Computed values

* orthorhombic ordered In0.5Al0.5As0.75Sb0.25 in Fmm2: SevenNet-0 (machine-learned potential) min. optical phonon freq. at Γ (imag. as negative) 64.76 1/cm
* monoclinic GaNi3Sn5 in C2/m: r²SCAN DOS at EF with SOC 0.28 per eV per atom
* cubic CuLiTe (111) in F-43m: r²SCAN (remark: may be polar) γ_surf 0.6 J m-2
* ScAl(BO3)2 in R-3: r²SCAN energy separation between the two highest valence bands 0.00 eV
* LaIn5 in Immm: r²SCAN theoretical density 7.38 g/cm3, formation energy with respect to competing phases 18 meV atom⁻¹, energy of cohesion 3.04 eV/atom, N(EF) 0.44 per eV per atom
* Ti3Ir5 in Cmmm: r²SCAN elastic tensor component C11 400 GPa, elastic tensor component C12 214 GPa, elastic tensor component C13 222 GPa, elastic tensor component C22 417 GPa, elastic tensor component C23 191 GPa, elastic tensor component C33 417 GPa
* trigonal Al3BP3Sb in P3m1, at a pressure of 2 GPa: GGA-PBEsol (V − V0)/V0 -2.355 %
* cubic F6Fr2MoNa in Fm-3m: r2SCAN+U Mo local moment 1.77 Bohr magnetons, F local moment 0.03 Bohr magnetons
* orthorhombic Ba2InSe5Y in Cmc21: r2SCAN+rVV10 ⟨q_Bader⟩(Ba) 1.46 e, ⟨q_Bader⟩(Y) 1.96 e, ⟨q_Bader⟩(In) 1.10 e, ⟨q_Bader⟩(Se) -1.19 e
* MgZr2In in I4/mmm, neutral H interstitial, 32-atom cell: r2SCAN-L average DOS within approximately ±0.4 eV of the Fermi level 0.844 states/eV per atom
* La4ScGa5 in P4/mmm: r²SCAN 4s-projected electron count per Ga site in the occupied bands 1.2, gallium 4s band centre (filled states only, Fermi level at zero) -5.95 eV, 4p-projected electron count per Ga site in the occupied bands 2.0, gallium 4p band centre (filled states only, Fermi level at zero) -1.62 eV
* CuAuIn2S4 in Fmm2, at 300 K: r²SCAN a-axis lattice thermal conductivity 4.6 W/(m·K), LTC along the b-axis 2.2 W/(m·K), lattice thermal conductivity along the c axis 1.7 W/(m·K)